DFT results

1. PbW$_{2}$O$_{2}$Cl$_{6}$ [Immm, orthorhombic]: r2SCAN+rVV10, from the optical spectrum plasma frequency ω$_{p}$ of the free electrons 2.87 eV
2. Na$_{2}$Ca$_{5}$O$_{5}$ [I4/mmm, tetragonal], wavelength: 633, thickness: 10: r2SCAN, from the optical spectrum plasma frequency ω$_{p}$ of the free electrons 2.73 eV